Task: estimate the DFT-r2SCAN result for ScPdPtAu (I-4m2).
Answer: E above hull 41 meV per atom, crystal binding energy relative to isolated atoms 5.19 eV per atom, density of states at the Fermi level 0.30 per eV per atom, band value of the electronic specific heat coefficient 2.84 mJ/(mol K²), density ρ 13.66 g/cm³ and formation energy with SOC -0.877 eV per atom

Task: estimate the DFT-r2SCAN result for Hf₃Co₂Ru (P4/mmm).
Answer: E above hull 11 meV per atom, crystal binding energy relative to isolated atoms 6.36 eV per atom, density of states at the Fermi level 0.36 per eV per atom, band value of the electronic specific heat coefficient 5.10 mJ/(mol K²), density ρ 12.84 g/cm³ and formation energy with SOC -0.562 eV per atom